Crystal; Space group; Functional; Average volume per atom [Å^3/atom]
O9Pb3SnTiZr; Cm, #8; PET-OMAD-S (machine-learned potential); 13.5
AlBiSi2; C2/m, #12; r2SCAN+rVV10; 23.1
As2Sn2TiZr; P4mm, #99; r2SCAN+D3(BJ)-ATM; 20.6
O2Rb5RhTe; P4/mmm, #123; PBEsol; 33.0